[MACE-MPA-0 (machine-learned potential)] HfTaC2 [P4/mmm]: conventional cell volume (Z = 1) = 47.16 Å³
[SOGGA] Mg3RuPd2In2Ge [Amm2]: conventional cell volume = 309.6 Å³, number of formula units Z = 2, volume per atom = 17.20 Å³
[PET-OMAD-S (machine-learned potential)] La2Ga3C [Imm2]: conventional cell volume = 241.3 Å³, number of formula units Z = 2
[GGA-PBEsol] Ag2UO4 [Cmmm]: conventional cell volume = 223.9 Å³, number of atoms in the cell = 14
[r²SCAN] TiTaN [P4/nmm]: conventional cell volume (6 atoms) = 75.96 Å³
[r²SCAN] EuMn2P2 [P-3m1] (remark: doubtful): conventional cell volume = 102.7 Å³, number of atoms in the cell = 5, volume per atom = 20.53 Å³
[GGA-PBEsol] BaSrHgP2 [Cmc21]: conventional cell volume (Z = 4) = 547.8 Å³
[rev-vdW-DF2] AgCl [P63/mmc]: conventional cell volume (4 atoms) = 100.8 Å³, volume per atom = 25.20 Å³
[LDA] B2 CuZr: conventional cell volume (2 atoms) = 32.12 Å³, volume per atom = 16.06 Å³
[GGA-PBEsol] Hf3Cu [Pm-3m]: conventional cell volume (4 atoms) = 75.17 Å³
[HSEsol] Al5As3S3 [Cm]: conventional cell volume (22 atoms) = 484.2 Å³, volume per atom = 22.01 Å³
[r²SCAN] UPSe [P4/nmm]: conventional cell volume = 130.8 Å³, number of atoms in the cell = 6
[r²SCAN] Hf2B [C2/m]: conventional cell volume (24 atoms) = 395.0 Å³, volume per atom = 16.46 Å³
[rev-vdW-DF2] 1T-CoTe2: conventional cell volume = 67.05 Å³, number of formula units Z = 1
[GGA-PBEsol] Pd2GeSi [Pmn21]: conventional cell volume = 121.4 Å³, number of formula units Z = 2, volume per atom = 15.18 Å³
[PET-MAD-S 1.6 (machine-learned potential)] BaSrPb6 [Fm-3m]: conventional cell volume = 1049 Å³, number of formula units Z = 4
[PET-MAD-S 1.6 (machine-learned potential)] TiOs2Si [Fm-3m]: conventional cell volume = 216.6 Å³, number of formula units Z = 4
[HSE06+D3(BJ)] C20H10N2 [P-1]: conventional cell volume (Z = 2) = 645.3 Å³, volume per atom = 10.08 Å³
[optB88-vdW] NiCu5 [C2/m]: conventional cell volume (Z = 2) = 143.2 Å³
[rVV10] NbN [Fm-3m]: conventional cell volume (8 atoms) = 88.80 Å³, volume per atom = 11.10 Å³
[optB88-vdW] Li2MgCdN2 [R3m]: conventional cell volume (hexagonal axes) = 212.2 Å³, number of formula units Z = 3
[SevenNet-0 (machine-learned potential)] YIrO4 [P21/c]: conventional cell volume (24 atoms) = 297.8 Å³, volume per atom = 12.41 Å³
[GGA-PBE] CrS2 [I-42d]: conventional cell volume (12 atoms) = 293.9 Å³
[GGA-PBE] NiAs-type CrTe [P63/mmc] (remark: not the ground state): conventional cell volume = 89.34 Å³, number of atoms in the cell = 4, volume per atom = 22.33 Å³